RbMg2Cd2Sb3 (rubidium magnesium cadmium antimonide) (Pmmm, no. 47)
functional: r2SCAN with spin–orbit coupling
ΔSO: 0.62 eV
VB spin splitting: 0.00 meV
spin-splitting coefficient αVB: 0.00 eV Å
spin-orbit-induced spin splitting in the conduction band: 0.00 meV
conduction band spin splitting parameter αc: 0.00 eV Å

CdBeSe2 (Pna21)
functional: r2SCAN with spin–orbit coupling
ΔSO: 0.39 eV
VB spin splitting: 0.00 meV
spin-orbit-induced spin splitting in the conduction band: 0.00 meV

Ru2ZrSi (ruthenium zirconium silicide) (Fm-3m, no. 225)
functional: r2SCAN with spin–orbit coupling
ΔSO: 0.11 eV
VB spin splitting: 0.00 meV
spin-splitting coefficient αVB: 0.00 eV Å
spin-orbit-induced spin splitting in the conduction band: 0.00 meV
conduction band spin splitting parameter αc: 0.00 eV Å

cubic KCaCl3
functional: r2SCAN with spin–orbit coupling
ΔSO: 0.064 eV
VB spin splitting: 0.00 meV
spin-splitting coefficient αVB: 0.00 eV Å
spin-orbit-induced spin splitting in the conduction band: 0.00 meV
conduction band spin splitting parameter αc: 0.00 eV Å

Sr2NiTiO6 (strontium nickel titanium oxide) (Fm-3m, no. 225)
functional: r2SCAN with spin–orbit coupling
ΔSO: 0.019 eV
VB spin splitting: 0.00 meV
spin-splitting coefficient αVB: 0.00 eV Å
spin-orbit-induced spin splitting in the conduction band: 0.00 meV
conduction band spin splitting parameter αc: 0.00 eV Å

L21 Fe2ZrSi
functional: r2SCAN with spin–orbit coupling
ΔSO: 0.035 eV
VB spin splitting: 0.00 meV
spin-splitting coefficient αVB: 0.00 eV Å
spin-orbit-induced spin splitting in the conduction band: 0.00 meV
conduction band spin splitting parameter αc: 0.00 eV Å

Sr3Te2Se (Immm, no. 71)
functional: r2SCAN with spin–orbit coupling
ΔSO: 0.74 eV
VB spin splitting: 0.00 meV
spin-splitting coefficient αVB: 0.00 eV Å
spin-orbit-induced spin splitting in the conduction band: 0.00 meV
conduction band spin splitting parameter αc: 0.00 eV Å

NaCl-type LuN
functional: r2SCAN with spin–orbit coupling
ΔSO: 0.002 eV
VB spin splitting: 0.00 meV
spin-splitting coefficient αVB: 0.00 eV Å
spin-orbit-induced spin splitting in the conduction band: 0.00 meV
conduction band spin splitting parameter αc: 0.00 eV Å

LaRhF6 (lanthanum rhodium fluoride) (R-3, no. 148)
functional: r2SCAN with spin–orbit coupling
ΔSO: 0.23 eV
VB spin splitting: 0.00 meV
spin-splitting coefficient αVB: 0.00 eV Å
spin-orbit-induced spin splitting in the conduction band: 0.00 meV
conduction band spin splitting parameter αc: 0.00 eV Å